Computed values

Pd2GaSb (space group P-6m2) by DFT (LDA) => cell volume (4 atoms) 71.36 Å³
tetragonal Si2 W1 Zr2 (space group P4/mbm) by DFT (PBEsol) => unit-cell volume 166.8 Å³, number of atoms in the cell 10
trigonal ordered WS0.75Se1.25 (space group P3m1) by GFN1-xTB (tight binding) => conventional cell volume 216.4 Å³, number of atoms in the cell 12
orthorhombic C1 Hf4 N2 (space group Cmme) by DFT (PBEsol) => cell volume 371.2 Å³, number of atoms in the cell 28
orthorhombic Hf1 Re2 W2 Zr1 (space group Imm2) by DFT (PBE) => unit cell volume 216.9 Å³, number of formula units Z 2
tetragonal As2 In3 Sb1 (space group I-4m2) by DFT (PBE) => conventional cell volume (Z = 2) 383.0 Å³, volume per atom 31.92 Å³
tetragonal Ag2 Li1 P1 S4 (space group I-42m) by DFT (r2SCAN) => unit cell volume (16 atoms) 340.5 Å³
AlGaP2 (space group P4/mmm) by WC => cell volume 65.39 Å³, number of formula units Z 1
Hg4Se2STe (space group Pm) by DFT (PBEsol) => cell volume 234.3 Å³, number of formula units Z 1, volume per atom 29.29 Å³
tetragonal Cu2 Hg1 Pb1 S4 (space group I-42m) by HSEsol => cell volume 342.6 Å³, number of formula units Z 2, volume per atom 21.42 Å³
orthorhombic Ga5 Mo1 Ni1 Ti1 (space group Pmm2) by DFT (r2SCAN) => cell volume V 116.5 Å³, number of formula units Z 1, volume per atom 14.57 Å³
hexagonal Mg1 N3 Ta2 (space group P6_3/mcm) by DFT (LDA) => conventional cell volume 237.4 Å³, number of formula units Z 4